Calculated properties

Al2Si4O10(O2) (P-1), electrons by r2SCAN + SOC (remark: The electrons are so heavy that they may hop rather than move in bands, which the calculation assumes) -> Seebeck coefficient at 300 K and a carrier concentration of 1e+18 cm⁻³ -694 uV/K, Seebeck coefficient at 300 K and a carrier concentration of 1e+19 cm⁻³ -496 uV/K, Seebeck coefficient at 300 K and a carrier concentration of 1e+20 cm⁻³ -299 uV/K, Seebeck coefficient at 300 K and a carrier concentration of 1e+21 cm⁻³ -107 uV/K
Bi4Te3S3 (R3m), electrons by HSE06 + SOC -> Seebeck coefficient at 300 K and a carrier concentration of 1e+19 cm⁻³ -99 uV/K, Seebeck coefficient at 300 K and a carrier concentration of 1e+20 cm⁻³ -43 uV/K
ordered MgSnAs0.5P1.5 (C2), electrons in the conduction band by HSE06 + SOC -> Seebeck coefficient at 300 K and a carrier concentration of 1e+18 cm⁻³ -252 uV/K, Seebeck coefficient at 300 K and a carrier concentration of 1e+19 cm⁻³ -94 uV/K, Seebeck coefficient at 300 K and a carrier concentration of 1e+20 cm⁻³ -76 uV/K
protoenstatite (MgSiO3), valence-band holes by HSE06 + SOC -> Seebeck coefficient at 300 K and a carrier concentration of 1e+18 cm⁻³ 692 uV/K, Seebeck coefficient at 300 K and a carrier concentration of 1e+19 cm⁻³ 493 uV/K, Seebeck coefficient at 300 K and a carrier concentration of 1e+20 cm⁻³ 298 uV/K, Seebeck coefficient at 300 K and a carrier concentration of 1e+21 cm⁻³ 118 uV/K
NbCuF6 (Fm-3m), electrons in the conduction band by r2SCAN + SOC (remark: The undoped crystal's own electrons and holes change the coefficient by 10 μV/K or more up to 10²⁰ per cm³ at 600 K and up to 10²¹ at 900 K, and the second set's often at heavier doping and lower temperature too. Those values, of which some even have their sign reversed, hang on the gap, and on giving electrons and holes the same relaxation time. r2SCAN usually makes a gap too narrow. HSE06 gives these bands a gap of 1.89 eV; The electrons are so heavy that they may hop rather than move in bands, which the calculation assumes) -> Seebeck coefficient at 300 K and a carrier concentration of 1e+18 cm⁻³ -819 uV/K, Seebeck coefficient at 300 K and a carrier concentration of 1e+19 cm⁻³ -621 uV/K, Seebeck coefficient at 300 K and a carrier concentration of 1e+20 cm⁻³ -423 uV/K, Seebeck coefficient at 300 K and a carrier concentration of 1e+21 cm⁻³ -228 uV/K
GaScS3 (Pnma), valence-band holes by HSE06 + SOC -> Seebeck coefficient at 300 K and a carrier concentration of 1e+18 cm⁻³ 566 uV/K, Seebeck coefficient at 300 K and a carrier concentration of 1e+19 cm⁻³ 371 uV/K, Seebeck coefficient at 300 K and a carrier concentration of 1e+20 cm⁻³ 199 uV/K, Seebeck coefficient at 300 K and a carrier concentration of 1e+21 cm⁻³ 82 uV/K
calcite-type ZnCO3, valence-band holes by r2SCAN + SOC -> Seebeck coefficient at 300 K and a carrier concentration of 1e+18 cm⁻³ 718 uV/K, Seebeck coefficient at 300 K and a carrier concentration of 1e+19 cm⁻³ 520 uV/K, Seebeck coefficient at 300 K and a carrier concentration of 1e+20 cm⁻³ 325 uV/K, Seebeck coefficient at 300 K and a carrier concentration of 1e+21 cm⁻³ 149 uV/K
K3SiNO3F6 (P63/mmc), valence-band holes by r2SCAN + SOC (remark: The holes are so heavy that they may hop rather than move in bands, which the calculation assumes) -> Seebeck coefficient at 300 K and a carrier concentration of 1e+18 cm⁻³ 694 uV/K, Seebeck coefficient at 300 K and a carrier concentration of 1e+19 cm⁻³ 495 uV/K, Seebeck coefficient at 300 K and a carrier concentration of 1e+20 cm⁻³ 297 uV/K, Seebeck coefficient at 300 K and a carrier concentration of 1e+21 cm⁻³ 103 uV/K
Si-wadeite (K2Si4O9), electrons in the conduction band by HSE06 + SOC -> Seebeck coefficient at 300 K and a carrier concentration of 1e+18 cm⁻³ -395 uV/K, Seebeck coefficient at 300 K and a carrier concentration of 1e+19 cm⁻³ -205 uV/K, Seebeck coefficient at 300 K and a carrier concentration of 1e+20 cm⁻³ -61 uV/K
MoMgCa2O6 (P21/c), electrons in the conduction band by r2SCAN + SOC -> Seebeck coefficient at 300 K and a carrier concentration of 1e+18 cm⁻³ -621 uV/K, Seebeck coefficient at 300 K and a carrier concentration of 1e+19 cm⁻³ -425 uV/K, Seebeck coefficient at 300 K and a carrier concentration of 1e+20 cm⁻³ -248 uV/K, Seebeck coefficient at 300 K and a carrier concentration of 1e+21 cm⁻³ -120 uV/K
Ge4As2Te7 (R-3m), electrons by r2SCAN + SOC (remark: The undoped crystal's own electrons and holes change the coefficient by 10 μV/K or more up to 10¹⁹ per cm³ at 300 K, up to 10²⁰ at 600 K and up to 10²⁰ at 900 K, and the second set's often at heavier doping and lower temperature too. Those values, of which some even have their sign reversed, hang on the gap, and on giving electrons and holes the same relaxation time. r2SCAN can close a real gap) -> Seebeck coefficient at 300 K and a carrier concentration of 1e+19 cm⁻³ -170 uV/K, Seebeck coefficient at 300 K and a carrier concentration of 1e+20 cm⁻³ -106 uV/K, Seebeck coefficient at 300 K and a carrier concentration of 1e+21 cm⁻³ -54 uV/K
ZnAg2SiO4 (Pc), electrons in the conduction band by HSE06 + SOC -> Seebeck coefficient at 300 K and a carrier concentration of 1e+18 cm⁻³ -365 uV/K, Seebeck coefficient at 300 K and a carrier concentration of 1e+19 cm⁻³ -178 uV/K, Seebeck coefficient at 300 K and a carrier concentration of 1e+20 cm⁻³ -52 uV/K